ZrN in P6<sub>3</sub>/mmc, No. 194, spin-orbit: if heavy by r2SCAN -> resistivity at 300 K of a square wire 8 nm wide in r2SCAN, with any correction for spin-orbit coupling 35.8 μΩ cm